Calculated properties

* Li1 Po2 Sb1 (C2/c): r²SCAN+rVV10 mean Bader basin volume (Li) 4.5 Å³, mean Bader basin volume (Sb) 28.1 Å³, mean Bader basin volume (Po) 45.3 Å³
* Ge1 Se3 Si1 (P-31m): r²SCAN+rVV10 mean Bader basin volume (Ge) 16.2 Å³, mean Bader basin volume (Si) 10.4 Å³, mean Bader basin volume (Se) 30.0 Å³
* Cu3 Pt4 (R3): DFT (r2SCAN) mean Bader basin volume (Pt) 16.3 Å³, mean Bader basin volume (Cu) 10.5 Å³
* C2 Co1 Fe1 Li6 O14 P2 (Pm): r²SCAN+U mean Bader basin volume (Li) 3.4 Å³, mean Bader basin volume (Co) 9.6 Å³, mean Bader basin volume (Fe) 9.8 Å³, mean Bader basin volume (C) 3.3 Å³, mean Bader basin volume (P) 2.7 Å³, mean Bader basin volume (O) 15.1 Å³
* Ca3PtIn5 (P-62m): DFT (r2SCAN) mean Bader basin volume (Ca) 14.8 Å³, mean Bader basin volume (Pt) 28.1 Å³, mean Bader basin volume (In) 30.8 Å³
* Au1 In1 S4 Zn2 (I-42m): DFT (r2SCAN) mean Bader basin volume (Zn) 13.3 Å³, mean Bader basin volume (Au) 25.4 Å³, mean Bader basin volume (In) 18.4 Å³, mean Bader basin volume (S) 25.8 Å³
* Ba2 Pd4 Sb3 Sr1 (P-4m2): r²SCAN+rVV10 mean Bader basin volume (Ba) 26.9 Å³, mean Bader basin volume (Sr) 18.4 Å³, mean Bader basin volume (Pd) 24.0 Å³, mean Bader basin volume (Sb) 28.3 Å³
* Si4 W3 (I4/mmm): DFT (r2SCAN) mean Bader basin volume (W) 15.3 Å³, mean Bader basin volume (Si) 12.5 Å³